PbGeSi4 (Imm2, #44) by PBEsol => lowest Γ-point phonon frequency excluding acoustic modes (imaginary reported as negative) 53.88 cm-1, directionally averaged linear coefficient of thermal expansion (CTE) at 300 K 3.268 ppm/K, Grüneisen parameter at 300 K 0.453, constant-pressure heat capacity at 300 K 129.90 J/(mol K), S_298.15 168.48 J/(mol K)
Zr6IrN4 (Cmcm, #63) by r²SCAN => formation energy relative to the convex hull 18 meV per atom, cohesive energy Ec 7.12 eV atom⁻¹, DOS(EF) 0.37 per eV per atom, bare linear specific-heat coefficient γb 9.7 mJ/(mol K²), density 8.40 g cm⁻³, heat of formation with spin-orbit effects included -1.624 eV atom⁻¹
Ag3Pd3GaO8 (C2/m, #12) by r²SCAN => formation energy relative to the convex hull 82 meV per atom, cohesive energy Ec 3.73 eV atom⁻¹, DOS(EF) 0.04 per eV per atom, bare linear specific-heat coefficient γb 1.3 mJ/(mol K²), density 6.76 g cm⁻³
Sr2IrAl2 (R-3m) by r²SCAN => formation energy relative to the convex hull 58 meV per atom, cohesive energy Ec 4.10 eV atom⁻¹, DOS(EF) 0.63 per eV per atom, bare linear specific-heat coefficient γb 7.45 mJ/(mol K²), density 4.58 g cm⁻³, heat of formation with spin-orbit effects included -0.513 eV atom⁻¹